{"compound": "Cu3Ag3Co2", "space_group": "C2/m", "method": "PBEsol+DMFT", "electronic specific heat coefficient [mJ/(mol K²)]": 111.44}
{"compound": "Ga2NbMg", "space_group": "P4/mmm", "system": "keeping the MgZrGa2 lattice", "method": "PBEsol+DMFT", "electronic specific heat coefficient [mJ/(mol K²)]": 5.720}